Q: What does r2SCAN+rVV10 give for Fm-3m RbF(100) on Fm-3m PbTe(100)?
A: The work of separation is 0.247 J/m², the shortest distance across is 2.38 Å and the interface dipole is -1.28 eV.

Q: What does r2SCAN+rVV10 give for AlInN2(010) [wurtzite (10-10)] grown on AlN(11-20)?
A: The work of separation is 1.84 J/m², the shortest distance across is 1.62 Å and the interface dipole is 0.14 eV.

Q: What does r2SCAN+rVV10 give for P21/c La2SiO5(100) on P-3m1 MgI2(0001)?
A: The work of separation is 0.295 J/m², the shortest distance across is 3.34 Å and the interface dipole is 0.0956 eV.

Q: What does r2SCAN+rVV10 give for Re(0001) on top of YF3(010) (remark: this method failed a lab check: a work of adhesion's change between two substrates)?
A: The work of separation is 0.530 J/m², the work of adhesion (at most twice the metal's surface energy) is 0.527 J/m² and the contact angle is 147 degrees.

Q: What does r2SCAN+rVV10 give for Fm-3m ErSb(100) on Fd-3m LuRh2(110)?
A: The work of separation is 2.52 J/m², the shortest distance across is 2.48 Å and the contact potential is -0.27 eV.

Task: estimate the r2SCAN+rVV10 result for SrSn2As2(0001) grown on tetragonal GeO2(100) (remark: this method failed a lab check: work of separation).
Answer: work of separation 0.33 J/m²

Task: estimate the r2SCAN+rVV10 result for FeRh(100) grown on Si(100) (remark: this method failed a lab check: work of separation).
Answer: work of separation 3.79 J/m²

Q: What does r2SCAN+rVV10 give for HfC(100) grown on CoPt(101)?
A: The work of separation is 2.73 J/m², the shortest distance across is 2.03 Å and the contact potential is -0.989 eV.